First-principles data

Formula  Symmetry  Theory  Result
NiGe2  I4/mcm  WC  conventional cell volume (12 atoms) 171.2 Å³
HfSiC2  P-4m2, No. 115  PET-MAD-S 1.6 (machine-learned potential)  conventional cell volume 51.40 Å³; number of atoms in the cell 4
Be2CuPd3  P4/mmm, No. 123  r²SCAN  conventional cell volume (Z = 1) 70.86 Å³
NiYSiN  P4/nmm, No. 129  r²SCAN  conventional cell volume (Z = 2) 108.3 Å³
AlScN2  P4/mmm, No. 123  GGA-PBE  conventional cell volume 40.62 Å³; number of atoms in the cell 4
Be2GeSiP4  I-4, No. 82  HSE  conventional cell volume 270.6 Å³; number of atoms in the cell 16
Sr3Al2O6  I4/mmm  PET-MAD-S 1.6+D3(BJ) (machine-learned potential)  conventional cell volume (Z = 2) 280.3 Å³
Cu2S  P43212, No. 96  HSE  conventional cell volume (Z = 4) 181.3 Å³; volume per atom 15.11 Å³
RuZnP2  R3m, No. 160  GGA-PBEsol  conventional cell volume (hexagonal axes) 221.0 Å³; number of formula units Z 3
Ir2Ta2Mg  P4/mbm, No. 127  r²SCAN  conventional cell volume (Z = 2) 172.7 Å³
Ni3PtTi4Si4  Pm, No. 6  GGA-PBEsol  conventional cell volume (Z = 1) 158.9 Å³
Ag5Cu3  P2/m  HSE  conventional cell volume (8 atoms) 125.1 Å³; volume per atom 15.64 Å³
AlSr3As3  Cmce, No. 64  r²SCAN  conventional cell volume 1616 Å³; number of atoms in the cell 56
ZnSiO3  Ibam, No. 72  GGA-PBEsol  conventional cell volume (Z = 8) 560.2 Å³
TaMg2CuO5  P1, No. 1  r²SCAN  conventional cell volume (Z = 3) 305.9 Å³; volume per atom 11.33 Å³
Ru2MoB4  Immm, No. 71  LDA  conventional cell volume 126.1 Å³; number of atoms in the cell 14
ZrNiGa  P-62m  r²SCAN  conventional cell volume (Z = 3) 139.8 Å³; volume per atom 15.54 Å³
UIrGa5  P4/mmm  r²SCAN  conventional cell volume 126.5 Å³; number of atoms in the cell 7
MoLaBa2O6  C2/m, No. 12  r2SCAN+U  conventional cell volume 319.8 Å³; number of atoms in the cell 20
zircon-type VYbO4  -  HSE06+D3  conventional cell volume 303.1 Å³; number of atoms in the cell 24; volume per atom 12.63 Å³
C20H28S4  P-1, No. 2  r2SCAN+rVV10  conventional cell volume 477.9 Å³; number of atoms in the cell 52
SiGe  P-3m1  PET-MAD-S 1.6 (machine-learned potential)  conventional cell volume 171.2 Å³; number of formula units Z 4
cubic TiLaO3  -  LDA+U  conventional cell volume 58.37 Å³; number of formula units Z 1; volume per atom 11.67 Å³
CuIrSc  Cmcm, No. 63  r²SCAN  conventional cell volume 191.5 Å³; number of atoms in the cell 12
Bi2Cd  P6/mmm, No. 191  LDA  conventional cell volume 83.77 Å³; number of atoms in the cell 3
AlPtTi2  P4/mmm, No. 123  MACE-MPA-0 (machine-learned potential)  conventional cell volume (Z = 1) 64.08 Å³
VZnLa2O6  R-3, No. 148  PET-OMat-S (machine-learned potential)  conventional cell volume (hexagonal axes, 30 atoms) 374.0 Å³
Lu2LiRbO4  R-3m, No. 166  r2SCANh  conventional cell volume (hexagonal axes) 330.7 Å³; number of formula units Z 3; volume per atom 13.78 Å³
Zr3N4  I-43d  GGA-PBEsol  conventional cell volume (28 atoms) 436.7 Å³
HfGeO4  Pmmn, No. 59  GGA-PBEsol  conventional cell volume 124.5 Å³; number of formula units Z 2
Sn4MgTe5  R-3m, No. 166  r²SCAN  conventional cell volume (hexagonal axes, 30 atoms) 937.9 Å³
B4P3N  Imm2, No. 44  rVV10  conventional cell volume (16 atoms) 238.7 Å³